{"compound": "Ba₄AsI₅", "space_group": "C2/m, No. 12", "method": "PET-OMat-S (machine-learned potential)", "lowest optical phonon at the zone centre (negative if imaginary) [cm⁻¹]": 17.89}
{"compound": "Al₂ScPd₂", "space_group": "C2/m, No. 12", "method": "PET-MAD-S 1.6 (machine-learned potential)", "lowest optical phonon at the zone centre (negative if imaginary) [cm⁻¹]": 81.12}
{"compound": "SrPd2P4", "space_group": "I4/mmm", "method": "PET-MAD-S 1.6 (machine-learned potential)", "lowest optical phonon at the zone centre (negative if imaginary) [cm⁻¹]": 42.71}
{"compound": "Cu₃AsSe₄", "space_group": "P4̄3m, No. 215", "method": "r²SCAN", "lowest optical phonon at the zone centre (negative if imaginary) [cm⁻¹]": 62.91}
{"compound": "AuPS₂", "space_group": "Cm, No. 8", "method": "HSE06+D3", "lowest optical phonon at the zone centre (negative if imaginary) [cm⁻¹]": 93.58}
{"compound": "ReMoS₃Te", "space_group": "P3m1, No. 156", "system": "external pressure of 6 GPa", "method": "r²SCAN+D3(BJ)", "lowest optical phonon at the zone centre (negative if imaginary) [cm⁻¹]": 40.09}
{"compound": "ScZn₂BiO₆", "space_group": "R3, No. 146", "method": "r²SCAN", "lowest optical phonon at the zone centre (negative if imaginary) [cm⁻¹]": 101.4, "mean electronic relative permittivity": 5.040, "long-wavelength refractive index (mean over directions)": 2.245}
{"compound": "Ge₅C₃", "space_group": "R3m, No. 160", "method": "MACE-MPA-0 (machine-learned potential)", "lowest optical phonon at the zone centre (negative if imaginary) [cm⁻¹]": 45.22}
{"compound": "Ti₅Co", "space_group": "P4/mmm, No. 123", "method": "EAM (force field)", "lowest optical phonon at the zone centre (negative if imaginary) [cm⁻¹]": 101.7}
{"compound": "cinnabar-type HgO", "system": "+4.5% equibiaxial strain in (112̄0)", "method": "rVV10", "lowest optical phonon at the zone centre (negative if imaginary) [cm⁻¹]": 31.39}
{"compound": "AgIn₂AsS₂", "space_group": "I4̄m2, No. 119", "system": "external pressure of 4 GPa", "method": "LDA", "lowest optical phonon at the zone centre (negative if imaginary) [cm⁻¹]": 24.21}
{"compound": "Ta2Ni", "space_group": "Fmmm", "method": "r²SCAN", "lowest optical phonon at the zone centre (negative if imaginary) [cm⁻¹]": 88.13}
{"compound": "ordered Si₀.₅Sn₀.₂₅Ge₀.₂₅", "space_group": "Cc, No. 9", "system": "uniaxial [001] strain of +2%, laterally clamped", "method": "HSEsol", "lowest optical phonon at the zone centre (negative if imaginary) [cm⁻¹]": 80.90}
{"compound": "SrMg₄Sc", "space_group": "F4̄3m, No. 216", "system": "uniaxial [110] strain of +2.4%, laterally clamped", "method": "HSE", "lowest optical phonon at the zone centre (negative if imaginary) [cm⁻¹]": 107.0}
{"compound": "CsRbHgTe", "space_group": "F4̄3m, No. 216", "method": "WC", "lowest optical phonon at the zone centre (negative if imaginary) [cm⁻¹]": 30.71, "onset of strong absorption (10 per μm) [eV]": 1.997, "reflectance at 589 nm [%]": 39.52, "refractive index at 589 nm": 4.108, "extinction coefficient at 589 nm": 1.038, "refractive index at 193 nm": 1.423}
{"compound": "Ta₂ZnAl", "space_group": "Amm2, No. 38", "method": "HSEsol", "lowest optical phonon at the zone centre (negative if imaginary) [cm⁻¹]": 79.58}
{"compound": "BaSb₂O₆", "space_group": "P4/mmm, No. 123", "system": "+1% equibiaxial strain in (001)", "method": "r²SCAN", "lowest optical phonon at the zone centre (negative if imaginary) [cm⁻¹]": 121.0}
{"compound": "Hf2ZrPd3Zn6", "space_group": "Imm2", "method": "r²SCAN", "lowest optical phonon at the zone centre (negative if imaginary) [cm⁻¹]": 24.68}
{"compound": "Ca₂MoO₅", "space_group": "C2, No. 5", "system": "external pressure of 9 GPa", "method": "HSEsol", "lowest optical phonon at the zone centre (negative if imaginary) [cm⁻¹]": 162.2}
{"compound": "InGa3P3As", "space_group": "Amm2", "system": "+1% uniaxial strain along [001]", "method": "HSE", "lowest optical phonon at the zone centre (negative if imaginary) [cm⁻¹]": 62.77}
{"compound": "Na₃Ag₃Sb₂", "space_group": "R3̄m, No. 166", "system": "-1% [0001] uniaxial strain", "method": "GGA-PBEsol", "lowest optical phonon at the zone centre (negative if imaginary) [cm⁻¹]": 43.72}
{"compound": "Au4Ga3", "space_group": "I4/mmm", "method": "PET-OMat-S (machine-learned potential)", "lowest optical phonon at the zone centre (negative if imaginary) [cm⁻¹]": 13.54}
{"compound": "Mg₂ZnO₃", "space_group": "P4₂/mmc, No. 131", "method": "GGA-PBEsol", "lowest optical phonon at the zone centre (negative if imaginary) [cm⁻¹]": 103.8, "mean lattice thermal conductivity at 300 K [W/(m K)]": 24.72, "lattice thermal conductivity across the c axis at 300 K [W/(m K)]": 22.20, "lattice thermal conductivity along the c axis at 300 K [W/(m K)]": 29.74, "mean lattice thermal conductivity at 300 K with a single isotope of each element [W/(m K)]": 25.87}
{"compound": "ScNi4Au", "space_group": "F-43m", "system": "+1.2% uniaxial strain along [111]", "method": "PET-MAD-S 1.6 (machine-learned potential)", "lowest optical phonon at the zone centre (negative if imaginary) [cm⁻¹]": 114.3}